Calculated properties

ZnLa₂ in No. 123 was studied in hybrid DFT (HSE06), where its lowest optical phonon at the zone centre (negative if imaginary) equals 51.41 cm⁻¹. TaNi₆Sn in No. 123 (biaxially strained by +2% in the (110) plane, cell otherwise fixed) was studied in DFT (r2SCAN), where its lowest optical phonon at the zone centre (negative if imaginary) equals 105.1 cm⁻¹. Within DFT-PBEsol, Rh₂AuZn₃ in No. 65 is found to have a lowest optical phonon at the zone centre (negative if imaginary) of 78.27 cm⁻¹. Within PET-OMAD-S (machine-learned potential), InPS₃ in No. 71 is found to have a lowest optical phonon at the zone centre (negative if imaginary) of 15.19 cm⁻¹. Mg2Cd2S3Se in R3m was studied in PET-OMat-S (machine-learned potential), where its lowest optical phonon at the zone centre (negative if imaginary) equals 32.00 cm⁻¹. Within DFT (r2SCAN), Ta₃Pb in No. 63 is found to have a lowest optical phonon at the zone centre (negative if imaginary) of 42.13 cm⁻¹. SrSnSSe in Pmm2 was studied in PET-MAD-S 1.6 (machine-learned potential), where its lowest optical phonon at the zone centre (negative if imaginary) equals -74.67 cm⁻¹. CaC2N2Se2 in C2/c (+1.2% uniaxial strain along [010]) was studied in hybrid DFT (HSE06), where its lowest optical phonon at the zone centre (negative if imaginary) equals 46.44 cm⁻¹. Within DFT (r2SCAN), α-iron disilicide (biaxially strained by -2.4% in the (001) plane, cell otherwise fixed) is found to have a lowest optical phonon at the zone centre (negative if imaginary) of 252.3 cm⁻¹. NbPtAg₄ in No. 216 (in the unit cell of NbPtCu₄) was studied in PET-OMat-S (machine-learned potential), where its lowest optical phonon at the zone centre (negative if imaginary) equals -63.05 cm⁻¹. Within SG4, ilmenite-type ZnTiO3 in R-3 (+2.4% biaxial strain in the (0001) plane) is found to have a lowest optical phonon at the zone centre (negative if imaginary) of 128.3 cm⁻¹, a mean electronic relative permittivity of 5.968, a long-wavelength refractive index (mean over directions) of 2.443 and a birefringence (extraordinary less ordinary index) of -0.291. Within DFT-PBEsol, LaCaCu2Ga2 in P-3m1 is found to have a lowest optical phonon at the zone centre (negative if imaginary) of 82.81 cm⁻¹.